{"formula": "Sr2AuP", "sg": "#11", "xc": "HSE06 + SOC", "intrinsic carrier concentration n_i at T = 600 K [cm⁻³]": 1.2e+15, "intrinsic carrier concentration n_i at T = 900 K [cm⁻³]": 1.2e+17}
{"formula": "Bi2Sn3Se6", "sg": "#166", "xc": "HSE06 + SOC", "intrinsic carrier concentration n_i at T = 300 K [cm⁻³]": 2.4e+18, "intrinsic carrier concentration n_i at T = 600 K [cm⁻³]": 1.9e+19, "intrinsic carrier concentration n_i at T = 900 K [cm⁻³]": 5e+19}
{"formula": "Cd2OSe", "sg": "#122", "xc": "r2SCAN + SOC", "remark": "The undoped crystal's own electrons and holes change the coefficient by 10 μV/K or more up to 10¹⁸ per cm³ at 300 K, up to 10¹⁹ at 600 K and up to 10²⁰ at 900 K, and the second set's often at heavier doping and lower temperature too. Those values, of which some even have their sign reversed, hang on the gap, and on giving electrons and holes the same relaxation time. r2SCAN usually makes a gap too narrow. HSE06 gives these bands a gap of 0.81 eV", "intrinsic carrier concentration n_i at T = 300 K [cm⁻³]": 2.5e+16, "intrinsic carrier concentration n_i at T = 600 K [cm⁻³]": 1.2e+18, "intrinsic carrier concentration n_i at T = 900 K [cm⁻³]": 6e+18}
{"formula": "NdRuAsO", "sg": "P4/nmm", "xc": "HSE06", "intrinsic carrier concentration n_i at T = 300 K [cm⁻³]": 1.4e+21, "intrinsic carrier concentration n_i at T = 600 K [cm⁻³]": 1.4e+21, "intrinsic carrier concentration n_i at T = 900 K [cm⁻³]": 1.5e+21}
{"formula": "Ca3SbAs", "sg": "#59", "xc": "r2SCAN + SOC", "remark": "The undoped crystal's own electrons and holes change the coefficient by 10 μV/K or more up to 10¹⁸ per cm³ at 900 K, and the second set's often at heavier doping and lower temperature too. Those values hang on the gap, and on giving electrons and holes the same relaxation time. r2SCAN usually makes a gap too narrow. HSE06 gives these bands a gap of 1.19 eV", "intrinsic carrier concentration n_i at T = 600 K [cm⁻³]": 3.7e+15, "intrinsic carrier concentration n_i at T = 900 K [cm⁻³]": 2.4e+17}
{"formula": "In2SnTe", "sg": "I-42d", "xc": "r2SCAN + SOC", "remark": "The undoped crystal's own electrons and holes change the coefficient by 10 μV/K or more up to 10¹⁹ per cm³ at 300 K, up to 10¹⁹ at 600 K and up to 10²⁰ at 900 K, and the second set's often at heavier doping and lower temperature too. Those values, of which some even have their sign reversed, hang on the gap, and on giving electrons and holes the same relaxation time. r2SCAN usually makes a gap too narrow. HSE06 gives these bands a gap of 0.19 eV", "intrinsic carrier concentration n_i at T = 300 K [cm⁻³]": 3.3e+17, "intrinsic carrier concentration n_i at T = 600 K [cm⁻³]": 1.6e+18, "intrinsic carrier concentration n_i at T = 900 K [cm⁻³]": 4.6e+18}
{"formula": "cubic indium nitride", "xc": "HSE06 + SOC", "intrinsic carrier concentration n_i at T = 300 K [cm⁻³]": 5e+14, "intrinsic carrier concentration n_i at T = 600 K [cm⁻³]": 1.6e+17, "intrinsic carrier concentration n_i at T = 900 K [cm⁻³]": 1.4e+18}
{"formula": "Sc2Rh5GeB2", "sg": "#127", "xc": "r2SCAN + SOC", "remark": "The undoped crystal's own electrons and holes change the coefficient by 10 μV/K or more up to 10²¹ per cm³ at 300 K, up to 10²¹ at 600 K and up to 10²¹ at 900 K, and the second set's often at heavier doping and lower temperature too. Those values, of which some even have their sign reversed, hang on the overlap, and on giving electrons and holes the same relaxation time. r2SCAN can close a real gap. HSE06 gives these bands no gap", "intrinsic carrier concentration n_i at T = 300 K [cm⁻³]": 5e+21, "intrinsic carrier concentration n_i at T = 600 K [cm⁻³]": 5e+21, "intrinsic carrier concentration n_i at T = 900 K [cm⁻³]": 5.1e+21}
{"formula": "inverse spinel Zn2SnO4", "sg": "Imma", "xc": "r2SCAN + SOC", "intrinsic carrier concentration n_i at T = 900 K [cm⁻³]": 6.2e+15}
{"formula": "SrBiO3", "sg": "#12", "xc": "r2SCAN + SOC", "remark": "The undoped crystal's own electrons and holes change the coefficient by 10 μV/K or more up to 10¹⁸ per cm³ at 600 K and up to 10¹⁹ at 900 K, and the second set's often at heavier doping and lower temperature too. Those values, of which some even have their sign reversed, hang on the gap, and on giving electrons and holes the same relaxation time. r2SCAN usually makes a gap too narrow. HSE06 gives these bands a gap of 0.97 eV", "intrinsic carrier concentration n_i at T = 300 K [cm⁻³]": 6.8e+14, "intrinsic carrier concentration n_i at T = 600 K [cm⁻³]": 4.1e+17, "intrinsic carrier concentration n_i at T = 900 K [cm⁻³]": 4.6e+18}
{"formula": "Cu3VTe3Se", "sg": "#160", "xc": "HSE06 + SOC", "intrinsic carrier concentration n_i at T = 600 K [cm⁻³]": 4.7e+15, "intrinsic carrier concentration n_i at T = 900 K [cm⁻³]": 3.1e+17}
{"formula": "BaIn", "sg": "#63", "xc": "r2SCAN + SOC", "remark": "The undoped crystal's own electrons and holes change the coefficient by 10 μV/K or more up to 10²¹ per cm³ at 300 K, up to 10²¹ at 600 K and up to 10²¹ at 900 K, and the second set's often at heavier doping and lower temperature too. Those values, of which some even have their sign reversed, hang on the overlap, and on giving electrons and holes the same relaxation time. r2SCAN can close a real gap. HSE06 gives these bands no gap", "intrinsic carrier concentration n_i at T = 300 K [cm⁻³]": 4.6e+20, "intrinsic carrier concentration n_i at T = 600 K [cm⁻³]": 5.4e+20, "intrinsic carrier concentration n_i at T = 900 K [cm⁻³]": 6.7e+20}
{"formula": "Cd8Te7Se", "sg": "F-43m", "xc": "HSE06 + SOC", "intrinsic carrier concentration n_i at T = 600 K [cm⁻³]": 2.4e+14, "intrinsic carrier concentration n_i at T = 900 K [cm⁻³]": 1.8e+16}
{"formula": "Ba2BiO4", "sg": "#1", "xc": "r2SCAN + SOC", "remark": "The undoped crystal's own electrons and holes change the coefficient by 10 μV/K or more up to 10¹⁹ per cm³ at 300 K, up to 10²⁰ at 600 K and up to 10²⁰ at 900 K, and the second set's often at heavier doping and lower temperature too. Those values, of which some even have their sign reversed, hang on the gap, and on giving electrons and holes the same relaxation time. r2SCAN usually makes a gap too narrow. HSE06 gives these bands a gap of 0.59 eV", "intrinsic carrier concentration n_i at T = 300 K [cm⁻³]": 7.4e+17, "intrinsic carrier concentration n_i at T = 600 K [cm⁻³]": 1.5e+19, "intrinsic carrier concentration n_i at T = 900 K [cm⁻³]": 4.8e+19}
{"formula": "calcium hexaboride (CaB6)", "sg": "#221", "xc": "HSE06 + SOC", "intrinsic carrier concentration n_i at T = 300 K [cm⁻³]": 1.2e+16, "intrinsic carrier concentration n_i at T = 600 K [cm⁻³]": 1.3e+18, "intrinsic carrier concentration n_i at T = 900 K [cm⁻³]": 7.9e+18}
{"formula": "In2SnTe4", "sg": "#82", "xc": "r2SCAN + SOC", "remark": "The undoped crystal's own electrons and holes change the coefficient by 10 μV/K or more up to 10¹⁹ per cm³ at 600 K and up to 10¹⁹ at 900 K, and the second set's often at heavier doping and lower temperature too. Those values, of which some even have their sign reversed, hang on the gap, and on giving electrons and holes the same relaxation time. r2SCAN usually makes a gap too narrow. HSE06 gives these bands a gap of 0.66 eV", "intrinsic carrier concentration n_i at T = 300 K [cm⁻³]": 4.5e+15, "intrinsic carrier concentration n_i at T = 600 K [cm⁻³]": 8.4e+17, "intrinsic carrier concentration n_i at T = 900 K [cm⁻³]": 6.6e+18}
{"formula": "SrCuScSeS2", "sg": "Cmcm", "xc": "HSE06 + SOC", "intrinsic carrier concentration n_i at T = 900 K [cm⁻³]": 2.5e+15}
{"formula": "CdIn4P4S", "sg": "R3m", "xc": "r2SCAN + SOC", "remark": "The undoped crystal's own electrons and holes change the coefficient by 10 μV/K or more up to 10¹⁸ per cm³ at 900 K, and the second set's often at heavier doping and lower temperature too. Those values hang on the gap, and on giving electrons and holes the same relaxation time. r2SCAN usually makes a gap too narrow. HSE06 gives these bands a gap of 1.28 eV", "intrinsic carrier concentration n_i at T = 600 K [cm⁻³]": 1.5e+15, "intrinsic carrier concentration n_i at T = 900 K [cm⁻³]": 6e+16}
{"formula": "LaNb7O12", "sg": "P21/c", "xc": "HSE06", "intrinsic carrier concentration n_i at T = 600 K [cm⁻³]": 3.1e+15, "intrinsic carrier concentration n_i at T = 900 K [cm⁻³]": 3.1e+17}
{"formula": "BaAu2SnSe3S", "sg": "#1", "xc": "r2SCAN + SOC", "remark": "The undoped crystal's own electrons and holes change the coefficient by 10 μV/K or more up to 10¹⁸ per cm³ at 900 K, and the second set's often at heavier doping and lower temperature too. Those values hang on the gap, and on giving electrons and holes the same relaxation time. r2SCAN usually makes a gap too narrow. HSE06 gives these bands a gap of 1.29 eV", "intrinsic carrier concentration n_i at T = 600 K [cm⁻³]": 7.3e+15, "intrinsic carrier concentration n_i at T = 900 K [cm⁻³]": 3.2e+17}
{"formula": "Sr2Cu2ZnO2S2", "sg": "I4/mmm", "xc": "r2SCAN + SOC", "intrinsic carrier concentration n_i at T = 900 K [cm⁻³]": 1.5e+16}
{"formula": "TmBi2O4Br", "sg": "P4/mmm", "xc": "r2SCAN + SOC", "intrinsic carrier concentration n_i at T = 900 K [cm⁻³]": 2.1e+15}
{"formula": "PtSeO3", "sg": "#11", "xc": "r2SCAN + SOC", "intrinsic carrier concentration n_i at T = 900 K [cm⁻³]": 5.4e+15}
{"formula": "Cu2SiSe2S", "sg": "#36", "xc": "r2SCAN + SOC", "remark": "The undoped crystal's own electrons and holes change the coefficient by 10 μV/K or more up to 10¹⁸ per cm³ at 900 K, and the second set's often at heavier doping and lower temperature too. Those values hang on the gap, and on giving electrons and holes the same relaxation time. r2SCAN usually makes a gap too narrow. HSE06 gives these bands a gap of 1.87 eV", "intrinsic carrier concentration n_i at T = 600 K [cm⁻³]": 1.7e+15, "intrinsic carrier concentration n_i at T = 900 K [cm⁻³]": 1.7e+17}
{"formula": "cubic antiperovskite potassium auride oxide", "xc": "r2SCAN + SOC", "remark": "The undoped crystal's own electrons and holes change the coefficient by 10 μV/K or more up to 10¹⁹ per cm³ at 600 K and up to 10²⁰ at 900 K, and the second set's often at heavier doping and lower temperature too. Those values, of which some even have their sign reversed, hang on the gap, and on giving electrons and holes the same relaxation time. r2SCAN usually makes a gap too narrow. HSE06 gives these bands a gap of 1.39 eV", "intrinsic carrier concentration n_i at T = 600 K [cm⁻³]": 7.8e+17, "intrinsic carrier concentration n_i at T = 900 K [cm⁻³]": 1.1e+19}
{"formula": "CaMg5Bi4", "sg": "#164", "xc": "HSE06 + SOC", "intrinsic carrier concentration n_i at T = 300 K [cm⁻³]": 1.3e+19, "intrinsic carrier concentration n_i at T = 600 K [cm⁻³]": 3.4e+19, "intrinsic carrier concentration n_i at T = 900 K [cm⁻³]": 6.3e+19}
{"formula": "SbTe", "sg": "P-3m1", "xc": "r2SCAN + SOC", "remark": "The undoped crystal's own electrons and holes change the coefficient by 10 μV/K or more up to 10¹⁹ per cm³ at 300 K, up to 10²⁰ at 600 K and up to 10²⁰ at 900 K, and the second set's often at heavier doping and lower temperature too. Those values hang on the overlap, and on giving electrons and holes the same relaxation time. r2SCAN can close a real gap. HSE06 gives these bands no gap", "intrinsic carrier concentration n_i at T = 300 K [cm⁻³]": 1.8e+19, "intrinsic carrier concentration n_i at T = 600 K [cm⁻³]": 3.6e+19, "intrinsic carrier concentration n_i at T = 900 K [cm⁻³]": 6.8e+19}
{"formula": "Rb2Au3Tl", "sg": "#51", "xc": "HSE06 + SOC", "intrinsic carrier concentration n_i at T = 300 K [cm⁻³]": 2.1e+20, "intrinsic carrier concentration n_i at T = 600 K [cm⁻³]": 2.3e+20, "intrinsic carrier concentration n_i at T = 900 K [cm⁻³]": 2.7e+20}
{"formula": "HgZnS2", "sg": "Pmn21", "xc": "r2SCAN + SOC", "remark": "The undoped crystal's own electrons and holes change the coefficient by 10 μV/K or more up to 10¹⁸ per cm³ at 900 K, and the second set's often at heavier doping and lower temperature too. Those values hang on the gap, and on giving electrons and holes the same relaxation time. r2SCAN usually makes a gap too narrow. HSE06 gives these bands a gap of 1.48 eV", "intrinsic carrier concentration n_i at T = 600 K [cm⁻³]": 5.2e+15, "intrinsic carrier concentration n_i at T = 900 K [cm⁻³]": 1.6e+17}
{"formula": "Bi8Se9", "sg": "#166", "xc": "r2SCAN + SOC", "remark": "The undoped crystal's own electrons and holes change the coefficient by 10 μV/K or more up to 10²⁰ per cm³ at 300 K, up to 10²⁰ at 600 K and up to 10²⁰ at 900 K, and the second set's often at heavier doping and lower temperature too. Those values, of which some even have their sign reversed, hang on the overlap, and on giving electrons and holes the same relaxation time. r2SCAN can close a real gap. HSE06 gives these bands no gap", "intrinsic carrier concentration n_i at T = 300 K [cm⁻³]": 8e+19, "intrinsic carrier concentration n_i at T = 600 K [cm⁻³]": 1.2e+20, "intrinsic carrier concentration n_i at T = 900 K [cm⁻³]": 1.6e+20}
{"formula": "Y2CuInS4", "sg": "#63", "xc": "HSE06 + SOC", "intrinsic carrier concentration n_i at T = 900 K [cm⁻³]": 1.9e+16}
{"formula": "Ag3SiP7", "sg": "P21/m", "xc": "HSE06 + SOC", "intrinsic carrier concentration n_i at T = 600 K [cm⁻³]": 6.1e+15, "intrinsic carrier concentration n_i at T = 900 K [cm⁻³]": 2.8e+17}